DFT results

Crystal & Space group & System & Functional & Remark & Result \\
\hline
hexagonal CdSe(10-10)/monoclinic Y2SiO5(10-1) heterojunction & - & - & r²SCAN+rVV10 with HSE06 band edges & - & valence-band offset (CdSe minus Y2SiO5) 2.41 eV; conduction-band offset (CdSe minus Y2SiO5) -2.69 eV \\
K3Cu2O4 & Cmcm & - & r2SCAN & - & net magnetic moment μ 0.00 μB per atom \\
Sc2Ti2O7 & C2/m & (111) surface, ending in O over O and Sc & r2SCAN & - & Δz of surface O (positive away from the slab center) -0.07 Å \\
rhombohedral Ag2 Br6 Cs1 In1 & R3 & - & r²SCAN+rVV10 & - & closest In–Br contact distance 2.69 Å; closest Ag–Br contact distance 2.83 Å; closest Cs–Br contact distance 3.42 Å \\
Ti2BN & P-3m1 & - & r2SCAN & the magnetic order is undecided & largest atom-resolved magnetic moment 0.17 Bohr magnetons; spontaneous magnetization 0.09 T; absolute spin polarisation at the Fermi level 28 %; ferromagnetic stabilization energy relative to the lowest competing magnetic order 1 meV per magnetic atom \\
Rb3Bi2ScS6 & C2/m & - & r²SCAN+rVV10 & - & absolute value of the nuclear quadrupole coupling constant of scandium 4.02 MHz; Sc NQR frequency ν_NQR (highest line) 0.854 MHz \\
orthorhombic Be1 Cs1 H4 K1 & Cmcm & - & HSE06 & - & computed min. direct gap 4.95 eV; computed band gap including spin-orbit coupling 4.95 eV \\
orthorhombic Ca2 Ga5 Pd3 & Ibam & - & r2SCAN & - & closest Pd–Ga contact distance 2.50 Å; closest Ca–Ga contact distance 3.12 Å \\
cotunnite-type BaH2(001) with a monoclinic As2Te3(100) overlayer & - & - & r²SCAN+rVV10 & - & interface separation energy 0.28 J/m^2; minimum interfacial distance 2.95 Å; potential step due to the interface dipole 0.76 eV \\
ZnSeO3·H2O & P21/c & - & r²SCAN+rVV10 & - & in-plane electron effective mass 4.3 m_e; m_e* (DOS) 6.1 m_e; effective density of states in the conduction band at 300 K 3.7e+20 cm⁻³; energy offset of the second conduction band from the first 0.00 eV; effective mass of holes 2.7 m_e; in-plane hole effective mass 3.5 m_e \\
tetragonal As1 Mn2 & P4/nmm & on the lattice of Mn2Sb & r2SCAN & doubtful & min. optical phonon freq. at Γ (imag. as negative) 81.89 cm⁻¹ \\
Pr2ZnMnO6 & C2/m & - & r²SCAN+U & - & m*_h,b 0.73 m_e; m* of holes at 4° from the c-axis 1.0 m_e; hole effective mass at 4° from the normal to the bc plane 17 m_e \\
orthorhombic Fe1 Ni5 Pd12 & Cmmm & - & r2SCAN & - & Fe 3d PDOS at E_F (states/eV/Fe atom) 0.31; Ni 3d PDOS at E_F (states/eV/Ni atom) 1.13; Pd 4d PDOS at E_F (states/eV/Pd atom) 0.45 \\
(101) tetragonal Ag1 In1 Mg2 S4 surface & I-42m & terminated by half a plane of Ag over S & r2SCAN & - & computed surface bandgap E_g 1.87 eV \\
C10Cl8 & P21/c & S on Cl's site, site 4e at 0.47 0.5 0.16, in equilibrium with the phases into which the crystal would decompose & r²SCAN+rVV10 with HSE06 band edges & - & formation energy with the Fermi level at midgap 1.41 eV \\
wurtzite ZnO & P63mc & Mn atom occupying a Zn lattice site (Mn_{Zn}) & HSE06 & - & (+/2+) thermodynamic transition level above the valence band edge 0.10 eV; (+/2+) thermodynamic transition level below the conduction band edge 2.43 eV; (0/+) thermodynamic transition level above the valence band edge 1.03 eV; (0/+) thermodynamic transition level below the conduction band edge 1.49 eV \\
Cs2CuNbS4 & Fddd & - & r²SCAN+rVV10 & - & VB1–VB2 splitting 0.00 eV \\
rhombohedral Mg1 O2 Zn1 & R-3m & - & r2SCAN & - & bulk modulus B_0 179 GPa \\
tetragonal Ba2 Pd4 Sb3 Sn1 & P-4m2 & - & r2SCAN & - & mean net atomic charge of Ba from Bader analysis 1.29 e; mean net atomic charge of Pd from Bader analysis -0.63 e; mean net atomic charge of Sn from Bader analysis 0.25 e; mean net atomic charge of Sb from Bader analysis -0.10 e \\
BaZn2As2 & Fddd & - & r²SCAN+rVV10 & - & barium phonon band centre 76 cm⁻¹; zinc phonon band centre 134 cm⁻¹; arsenic phonon band centre 152 cm⁻¹ \\
orthorhombic As3 In4 N1 & Amm2 & -0.75% biaxial strain in the (001) plane & PBEsol & - & min. optical phonon freq. at Γ (imag. as negative) 34.61 cm⁻¹ \\
cubic Al1 Co2 Mn1 & Fm-3m & neutral vacancy on the Al sublattice (V_{Al}), Al-rich & r2SCAN & ends as Co on Al's site beside a vacancy of Co & unrelaxed defect formation energy 4.99 eV; ΔM_net 6.2 Bohr magnetons \\
trigonal H6 Li1 Na2 Rh1 & P-3m1 & - & PBEsol+SOC & - & electron effective mass m* 0.56 m_e \\
perovskite LuGaO3 & - & - & r2SCAN & - & band gap pressure coefficient 54.3 meV/GPa; computed volume deformation potential of the band gap a_V -11.2 eV; computed derivative of the smallest direct gap with respect to ln V -11.2 eV; bulk modulus (K) 207 GPa \\
orthorhombic O9 P3 V1 & P212121 & - & r²SCAN+U & - & local magnetic moment on V 1.56 Bohr magnetons \\
tetragonal Bi1 Ir4 Sn3 Sr2 & P-4m2 & - & r2SCAN & - & average QTAIM atomic volume of Sr 18.7 Å^3; average QTAIM atomic volume of Ir 26.5 Å^3; average QTAIM atomic volume of Sn 20.3 Å^3; average QTAIM atomic volume of Bi 23.2 Å^3 \\
orthorhombic FrMnCmSe3 & Cmcm & - & r²SCAN+rVV10 & - & computed min. direct gap 2.03 eV; computed band gap including spin-orbit coupling 1.96 eV \\
Co2Al3 & P-3m1 & - & r2SCAN & the magnetic order is undecided & net magnetic moment μ 0.21 μB per atom \\
cubic ZnAl2O4(100) with a bct In(101) overlayer, lattice match 4 & - & - & r²SCAN+rVV10 & - & minimum interfacial distance 2.14 Å; potential step due to the interface dipole -1.60 eV \\
cubic Cr4 Mn1 Te8 Zn1 & F-43m & - & r²SCAN+SOC & - & Mn orbital moment for magnetization along the a axis 0.029 Bohr magnetons; Cr orbital moment for magnetization along the a axis 0.017 Bohr magnetons \\
tetragonal K1 O3 & I4/mcm & - & r2SCAN & - & 1D u_rms(K) at 298 K 0.159 Å; 1D u_rms(O) at 298 K 0.188 Å \\
Sc2CrH6 & Fm-3m & - & r2SCAN & - & hull distance 13 meV/atom; cohesive energy E_c 3.36 eV atom⁻¹; ρ_calc 3.51 g/cm^3 \\